Simulation summary

Q: What does DFT-PBEsol give for Zr3Co3ZnHg2 (Amm2)?
A: The volume per atom is 16 Å3/atom.

Task: estimate the hybrid DFT (HSE06) result for FeAlF5 (Immm).
Answer: largest sphere-integrated Fe moment magnitude 3.43 μB

Task: estimate the DFT (r2SCAN) result for ZnBe3Se4 (P-43m).
Answer: nearest-neighbour bond length d(Be–Se) 2.26 Å and nearest-neighbour bond length d(Zn–Se) 2.40 Å

Q: What does r2SCAN+rVV10 give for the (001) Tl6Se2S surface (C2/m)?
A: The surface energy γ is 0.3 J m-2.

Task: estimate the r2SCAN+rVV10 with HSE06 band edges result for the tungsten mononitride (10-12) (P-6m2)/barium titanate (100) (Amm2) contact (remark: this method failed a lab check: a barrier's change between two metals on one substrate).
Answer: Ec − EF at the interface 0.42 eV and EF − Ev at the interface 3.10 eV

Q: What does HSEsol give for SbTe5 (P2/m) (remark: doubtful: the k-mesh, or the interpolation on it, may be too coarse)?
A: The DOS within ~0.2 eV of EF is 0.349 states/eV per atom.

Q: What does DFT (r2SCAN) give for Ti3Ru4Ga (Pmmm)?
A: The imaginary dielectric function ε2 (interband only) at 3 eV is 29 and the imaginary dielectric function ε2 (interband only) at 5 eV is 13.

Task: estimate the r2SCAN+rVV10 result for CsPb2ScBr8 (P-1).
Answer: mean Cs Bader volume 38.6 Å3, mean Pb Bader volume 26.1 Å3, mean Sc Bader volume 10.2 Å3 and mean Br Bader volume 38.4 Å3

Task: estimate the r2SCAN+rVV10 result for CuAu-ordered InGaSb2 (P-4m2).
Answer: bulk/shear modulus ratio 1.84, speed of longitudinal sound waves 3.91 km s⁻¹, vt 2.20 km s⁻¹, Debye-averaged speed of sound 2.44 km s⁻¹, characteristic Debye temperature Θ 230 K and minimum phonon thermal conductivity 0.46 W/(m K)

Q: What does DFT (r2SCAN) give for RuPt (R-3m)?
A: The ρ is 17.09 g/cm³, the energy above the lowest-energy combination of other phases is 135 meV atom⁻¹, the E_coh per atom is 5.89 eV/atom and the total DOS at the Fermi energy is 1.26 per eV per atom.

Task: estimate the r2SCAN+rVV10 result for platinum silicide (100) (Pnma)/AuSn (10-11) (P63/mmc).
Answer: work of separation 1.99 J m-2, closest atomic contact across the interface 2.42 Å and contact potential difference V_CPD 0.717 eV

Q: What does r2SCAN+rVV10 give for C11H15N3O6 (P-1)?
A: The electron band mass is 35.00 m0.

Task: estimate the DFT (r2SCAN) result for BaSr2Zn6Al3 (P4/mmm) (remark: metallic, and in good metals electrons carry most of the heat).
Answer: bulk/shear modulus ratio 1.41, speed of longitudinal sound waves 4.27 km s⁻¹, vt 2.58 km s⁻¹, Debye-averaged speed of sound 2.85 km s⁻¹, characteristic Debye temperature Θ 298 K and minimum phonon thermal conductivity 0.65 W/(m K)

In the lab, Hf2InC (211 MAX phase, P63/mmc) at ambient pressure shows a band gap of 0 eV (a metal, no gap).
Q: What does TPSS give for hafnium indium carbide MAX phase (at a pressure of 12 GPa)?
A: The calculated bandgap energy is 0.0 eV.

Q: What does r2SCAN+rVV10 give for La3P2Te (Immm)?
A: The mean La Bader volume is 23.1 Å3, the mean P Bader volume is 34.0 Å3 and the mean Te Bader volume is 40.1 Å3.

Q: What does DFT (r2SCAN) give for ordered Hf0.125Zr0.875 (Immm)?
A: The spectral extent of optical hyperbolicity is 0.00 eV and the mean interband ε″ (800–2500 nm) is 50.